DFT (r2SCAN) run on PtGe in C2/m finished: mean Bader charge (Pt) = -0.69 e, mean Bader charge (Ge) = 0.69 e
r2SCAN+rVV10 run on C6H10N18O2 in P-1 finished: mean Bader charge (C) = 1.29 e, mean Bader charge (H) = 0.50 e, mean Bader charge (O) = -0.66 e, mean Bader charge (N) = -0.64 e
DFT (r2SCAN) run on Zn2V2O7 in P-1 finished: mean Bader charge (Zn) = 1.44 e, mean Bader charge (V) = 2.31 e, mean Bader charge (O) = -1.07 e
DFT (r2SCAN) run on La4Ni3Ir in Pmm2 finished: mean Bader charge (La) = 1.22 e, mean Bader charge (Ni) = -1.07 e, mean Bader charge (Ir) = -1.66 e
DFT (r2SCAN) run on beta-Hf finished: mean Bader charge (Hf) = 0.00 e
r2SCAN+rVV10 run on C20H13NO2 in P21 finished: mean Bader charge (C) = 0.14 e, mean Bader charge (H) = 0.07 e, mean Bader charge (O) = -1.20 e, mean Bader charge (N) = -1.28 e
DFT (r2SCAN) run on LaTaRh2Sb2 in Pmn21 finished: mean Bader charge (La) = 1.46 e, mean Bader charge (Ta) = 1.47 e, mean Bader charge (Rh) = -1.11 e, mean Bader charge (Sb) = -0.35 e
r2SCAN+U run on Cu2Fe3V(PO4)6 in P1 finished: mean Bader charge (Cu) = 1.38 e, mean Bader charge (Fe) = 2.07 e, mean Bader charge (V) = 2.45 e, mean Bader charge (P) = 3.90 e, mean Bader charge (O) = -1.45 e
DFT (r2SCAN) run on Sc3Se2 in Pnma finished: mean Bader charge (Sc) = 1.17 e, mean Bader charge (Se) = -1.75 e
DFT (r2SCAN) run on Tm2Zn17 in P63/mmc finished: mean Bader charge (Tm) = 1.56 e, mean Bader charge (Zn) = -0.18 e
DFT (r2SCAN) run on Ti4Ni3Pd in R-3m finished: mean Bader charge (Ti) = 1.31 e, mean Bader charge (Ni) = -1.27 e, mean Bader charge (Pd) = -1.44 e
DFT (r2SCAN) run on KAmHP3O10 in P-1 finished: mean Bader charge (K) = 0.91 e, mean Bader charge (Am) = 2.29 e, mean Bader charge (H) = 0.67 e, mean Bader charge (P) = 3.87 e, mean Bader charge (O) = -1.55 e
r2SCAN+rVV10 run on La4PTe2Se in P2/m finished: mean Bader charge (La) = 1.55 e, mean Bader charge (P) = -1.96 e, mean Bader charge (Te) = -1.36 e, mean Bader charge (Se) = -1.52 e
r2SCAN+U+rVV10 run on Rb2WI2Br4 in I4/mmm finished: mean Bader charge (Rb) = 0.86 e, mean Bader charge (W) = 1.72 e, mean Bader charge (I) = -0.54 e, mean Bader charge (Br) = -0.59 e
DFT (r2SCAN) run on Ag5ScF8 in I-4 finished: mean Bader charge (Ag) = 0.76 e, mean Bader charge (Sc) = 2.25 e, mean Bader charge (F) = -0.76 e
r2SCAN+rVV10 run on AgTeSe in P1 finished: mean Bader charge (Ag) = 0.24 e, mean Bader charge (Te) = 0.24 e, mean Bader charge (Se) = -0.48 e
DFT (r2SCAN) run on NbVMo in I4mm finished: mean Bader charge (Nb) = 0.27 e, mean Bader charge (V) = 0.44 e, mean Bader charge (Mo) = -0.70 e
DFT (r2SCAN) run on HfZrCoCu in Amm2 finished: mean Bader charge (Hf) = 1.37 e, mean Bader charge (Zr) = 1.42 e, mean Bader charge (Co) = -1.45 e, mean Bader charge (Cu) = -1.33 e
DFT (r2SCAN) run on Ag3In(IO3)6 in P-1 finished: mean Bader charge (Ag) = 0.75 e, mean Bader charge (In) = 2.10 e, mean Bader charge (I) = 2.70 e, mean Bader charge (O) = -1.14 e
r2SCAN+rVV10 run on PdV2Se6 in C2/m finished: mean Bader charge (Pd) = 0.13 e, mean Bader charge (V) = 1.39 e, mean Bader charge (Se) = -0.49 e
r2SCAN+rVV10 run on Cs4Ti3S14 in C2/c finished: mean Bader charge (Cs) = 0.83 e, mean Bader charge (Ti) = 1.79 e, mean Bader charge (S) = -0.62 e
DFT (r2SCAN) run on AgAu7Ga2 in I4/mmm finished: mean Bader charge (Ag) = 0.30 e, mean Bader charge (Au) = -0.28 e, mean Bader charge (Ga) = 0.81 e
r2SCAN+rVV10 run on Sr4AsS2Cl in I4/mmm finished: mean Bader charge (Sr) = 1.49 e, mean Bader charge (As) = -1.99 e, mean Bader charge (S) = -1.55 e, mean Bader charge (Cl) = -0.89 e
DFT (r2SCAN) run on MgWTe3O12 in P2 finished: mean Bader charge (Mg) = 1.77 e, mean Bader charge (W) = 3.15 e, mean Bader charge (Te) = 3.11 e, mean Bader charge (O) = -1.19 e